Simulation summary

Formula	Symmetry	Method	Result
Pb2SnSe3	Imm2	r2SCAN	unit cell volume (12 atoms) 348.6 Å³; volume per atom 29.05 Å³
zirconium vanadium oxide Zr$_{15}$VO$_{32}$	P1	r2SCAN+U	cell volume 563.0 Å³; number of formula units Z 1
Lu5GaTe4	C2/m	r2SCAN+rVV10	cell volume V 532.6 Å³; number of atoms in the cell 20
BaRu2O6	P-31m	r2SCAN	unit-cell volume (9 atoms) 133.0 Å³
In$_3$P$_2$As	P3m1	r2SCAN	unit-cell volume (Z = 1) 159.9 Å³
RhPt$_2$Sn$_4$ intermetallic	R$\bar{3}$m	r2SCAN	cell volume (hexagonal axes) 439.3 Å³; number of formula units Z 3
TiAs2O6Br2	P-3	rVV10	cell volume V (Z = 1) 188.6 Å³; volume per atom 17.15 Å³
Cu$_4$Ti$_3$SiGe	P$\bar{6}$2m	PET-OMAD-S (machine-learned potential)	volume of the unit cell 243.5 Å³; number of formula units Z 2
KHS	P21/m	PET-OMAD-S (machine-learned potential)	unit cell volume (6 atoms) 133.8 Å³
Nb12SeS3	Fm-3	r2SCAN	unit-cell volume 1047 Å³; number of atoms in the cell 64
Sn$_3$SiO$_8$	P2/m	rigid-ion Morse (force field)	unit-cell volume 132.3 Å³; number of formula units Z 1
SbI$_3$Cl$_8$	P$\bar{1}$	PBE+D3	cell volume V (12 atoms) 398.8 Å³; volume per atom 33.23 Å³
Ti2WN3	P-3m1	PET-OMat-S (machine-learned potential)	unit cell volume (6 atoms) 58.88 Å³
BiAs$_3$S$_6$	P2$_1$/m	rVV10	unit cell volume 469.3 Å³; number of formula units Z 2
ErWB4	Cmmm	r2SCAN	volume of the conventional unit cell 250.3 Å³; number of atoms in the cell 24; volume per atom 10.43 Å³
TiTaN2	P63/mmc	r2SCAN	unit cell volume 80.48 Å³; number of formula units Z 2